DFT results

| formula | space group | method | result |
|---|---|---|---|
| VW | Pm-3m, #221 | LDA | volume of the unit cell (2 atoms) 27.66 Å³ |
| BaCuGaP$_{2}$ | I-4m2, #119 | WC | volume of the unit cell (10 atoms) 199.3 Å³ |
| ordered YSc$_{0.5}$In$_{0.5}$N$_{2}$ | R-3m, #166 | PET-OMAD-S (machine-learned potential) | volume of the unit cell (hexagonal axes, 24 atoms) 312.8 Å³; volume per atom 13.04 Å³ |
| LuTaS$_{4}$ | P-4m2, #115 | PBE | volume of the unit cell (6 atoms) 123.8 Å³ |
| K2TcI6 | Fm-3m | r2SCAN | volume of the unit cell 1465 Å³; number of atoms in the cell 36 |
| LaAlB2O6 | R-3 | MACE-MPA-0 (machine-learned potential) | volume of the unit cell (hexagonal axes, 30 atoms) 321.4 Å³; volume per atom 10.71 Å³ |
| orthorhombic tridymite (SiO$_{2}$) | C222$_{1}$, #20 | PET-OMat-S (machine-learned potential) | volume of the unit cell (24 atoms) 374.9 Å³; volume per atom 15.62 Å³ |
| Zr2CAl MAX phase | P63/mmc | r2SCAN | volume of the unit cell 139.2 Å³; number of atoms in the cell 8; volume per atom 17.40 Å³ |